Ba8HfO24Ti7 [I4mm] | DFT-r2SCAN | electric field gradient V_zz at Hf 9.60 ×10²¹ V/m² | quadrupole asymmetry parameter for hafnium 0.00 | magnitude of C_Q(Hf) 782 MHz | highest nuclear quadrupole resonance frequency of hafnium 168 MHz
ZrTiVMn3 [P63mc], (0001) surface, no spin | DFT-PBEsol | surface energy 2.94 J m⁻²
W(110) on Ta2O5(100) (B-type pentoxide structure) | r2SCAN+rVV10 (remark: this method failed a lab check: a work of adhesion's change between two substrates) | work of separation 1.97 J m⁻² | metal–substrate work of adhesion W_a (not exceeding 2σ_metal) 1.97 J m⁻² | angle of contact 120 °
Ga5Al2SbAs6 [R3m] | DFT-HSE06 | calculated lowest direct band-gap energy E_dir 0.562 eV
Ge7Ni4Ti4 [I4/mmm] | PBEsol+DMFT at 600 K with a fixed double counting, paramagnetic | DMFT gap in the paramagnetic phase 0.0 eV | DMFT mass enhancement 1/Z 1.20 | γ_DMFT per f.u. 26.7 mJ/(mol K²) | maximum DMFT instantaneous local moment √⟨m_z²⟩ 1.65 μB | largest long-time local moment (z component, paramagnetic DMFT) 0.17 μB
In3Rh2Y3 [P-62m] | DFT-r2SCAN | heat of formation -0.77 eV per atom
c-N4Zr3 [I-43d] | DFT-r2SCAN | powder SHG coefficient 3.58 pm/V | largest second-harmonic generation d coefficient for all-parallel polarisations 4.89 pm/V | refractive index 3.354 | Miller's rule coefficient Δ 0.003 pm/V; vs lab value: N4Zr3 (phase not stated): refractive index = 3.2
CoPdTiZr [P4mm] | DFT-r2SCAN | lattice parameter along the a axis 2.968 Å | length of lattice vector c 7.047 Å | crystallographic density D_x 8.145 g cm⁻³ | ⟨d_NN⟩ 2.616 Å | mean nearest-neighbour (NN) distance of cobalt for a coordination number of 4 2.465 Å
Cs2Li2HfS4 [C2/m] | DFT-r2SCAN | average Bader volume per Cs atom 34.8 Å³ | average Bader volume per Li atom 3.4 Å³ | average Bader volume per Hf atom 12.8 Å³ | average Bader volume per S atom 32.2 Å³
Mg2GeO4 [I-42d] | MACE-MPA-0 (machine-learned potential) | stiffness matrix element C44 60.82 GPa | Voigt-Reuss-Hill Poisson ratio ν_VRH 0.319
Cu2MgS4Sb [I-42m] | DFT-r2SCAN | incompressibility 66 GPa
KV2S2O [P4/mmm] | MACE-MPA-0 (machine-learned potential) | incompressibility 47 GPa
perovskite CaO3Ti [Pnma], (001) surface plane, 10.7 Å film | HSEsol | E_vac − E_CBM 3.04 eV
Co2Nb3Rh [Cm] | DFT-r2SCAN | cell volume per atom 14.5 Å³ per atom
F3MoO3Rb3 [R3] | CHGNet 0.3.0+D3(BJ) (machine-learned potential) | cell volume per atom 19.2 Å³ per atom
Co7Y2 [R-3m], (01-12) surface plane, top layer Y, then 2 Co | DFT-r2SCAN | work function φ 3.38 eV
Hf2NiPd [C2/m] | DFT-r2SCAN | heat of formation -0.60 eV per atom
GaPd2Sr5 [I4/mcm] | DFT-r2SCAN | average imaginary part of the interband relative permittivity (800–2500 nm) 29
In2Rh [Cmc2_1], +1.5% uniaxial strain along [001] | DFT-HSE06 | lowest optical phonon frequency at Γ (imaginary shown as negative) 32.85 cm^-1
Cs2NaGaF6 [Fm-3m] | DFT-PBEsol | calculated E_gap 6.13 eV
CuNi4 [Immm] | DFT-r2SCAN | reflectivity (450 nm) 65 % | reflectivity (550 nm) 67 % | reflectivity (633 nm) 69 % | reflectivity (650 nm) 69 %
CSnV3 [Cmcm] | DFT-r2SCAN (remark: metallic, and in good metals electrons carry most of the heat) | K/μ 1.62 | longitudinal speed of sound 6.04 km/s | transverse wave speed c_T 3.52 km/s | average speed of sound 3.90 km/s | Debye temperature 485 K | theoretical minimum κ_L 1.3 W/(m K)
Bi2HfV3 [Cmcm] | DFT-r2SCAN (remark: doubtful) | cell volume per atom 20.7 Å³ per atom
Ba6Te5 [C2/m] | r2SCAN+rVV10 | DOS at E_F with SOC 0.48 per eV per atom